ZrNb₂Mn in P4/mmm, tetragonal was studied in MACE-MPA-0 (machine-learned potential), where its conventional cell volume (4 atoms) equals 70.24 Å³ and its volume per atom equals 17.56 Å³. TaNbAl₂F₁₀ in C2/m, monoclinic was studied in DFT (PBEsol) (remark: doubtful: it relaxed to a cell whose proportions differ from the given one's by over 8%), where its conventional cell volume equals 341.5 Å³ and its number of formula units Z equals 2. Within r2SCAN meta-GGA, HfPdAg in I4mm, tetragonal is found to have a conventional cell volume of 105.0 Å³ and a number of formula units Z of 2. Cd2Ir2Al3Sn in Cm was studied in SOGGA, where its unit cell volume (Z = 2) equals 283.5 Å³ and its volume per atom equals 17.72 Å³. Within r2SCAN+D3(BJ), AlPS₂Se₂ in P1, triclinic is found to have a unit cell volume of 143.7 Å³, a number of atoms in the cell of 6 and a volume per atom of 23.95 Å³. Within r2SCAN+U, Co₃₆O₃₇ in Cm, monoclinic is found to have a unit cell volume (Z = 2) of 1752 Å³. Bi₈TiF₆ in P1, triclinic was studied in r2SCAN meta-GGA, where its conventional cell volume (15 atoms) equals 392.6 Å³. Within r2SCAN meta-GGA, HfTi₂C in Cmmm, orthorhombic is found to have a conventional cell volume (Z = 2) of 124.9 Å³.